DFT results

r2SCAN run on Mn₂TiB₂ (space group I4/mmm, #139) finished: largest spin moment within a sphere = 2.05 μB
r2SCAN+U run on O3-lithium iron(III) oxide finished: largest spin moment within a sphere = 4.00 μB; vs measured: LiFeO2 (tetragonal, I41/amd): ordered moment 4.5 μB (for Fe, 77 K)
r2SCAN+U run on Hf₂MnSr₃O₉ (space group P3̄m1, #164) finished: largest spin moment within a sphere = 2.59 μB
r2SCAN+U run on Ra2YbPuO6 (space group Fm-3m) finished: largest spin moment within a sphere = 2.77 μB
r2SCAN+U run on BaLaCuCmO₅ (space group Cmmm, #65) finished: largest spin moment within a sphere = 6.33 μB
r2SCAN run on SnIrU (space group P6̄2m, #189) finished: largest spin moment within a sphere = 2.26 μB
r2SCAN run on gadolinium scandate (GdScO₃) (space group Imma, #74) finished: largest spin moment within a sphere = 6.84 μB
r2SCAN run on VSc₅N₆ (space group C2/m, #12) finished: largest spin moment within a sphere = 1.27 μB